Calculated properties

[PBE+U] SbCoO3 in R3, rhombohedral: cell volume V (hexagonal axes) = 367.4 Å³, number of formula units Z = 6
[LDA] Al-Ag compound AlAg in P4/nmm, tetragonal: cell volume V (Z = 2) = 63.14 Å³
[PBEsol] zinc-blende SnC: cell volume V = 127.6 Å³, number of formula units Z = 4
[r2SCAN+rVV10] Tl2TeI2Cl4 in I4/m, tetragonal: cell volume V (Z = 2) = 576.2 Å³
[r2SCAN] InC (indium carbide) in Fm-3m, cubic: cell volume V = 110.3 Å³, number of atoms in the cell = 8
[r2SCAN] Ba-Rh-Pb compound BaRh3Pb2 in P6/mmm, hexagonal: cell volume V = 133.4 Å³, number of formula units Z = 1, volume per atom = 22.24 Å³
[r2SCAN+rVV10] MgHg3O4 (magnesium mercury oxide) in P-1, triclinic: cell volume V = 1189 Å³, number of atoms in the cell = 80
[PBEsol] Ca-Ni-Pt-Ga compound Ca4Ni3PtGa2 in Cm, monoclinic: cell volume V (Z = 2) = 384.5 Å³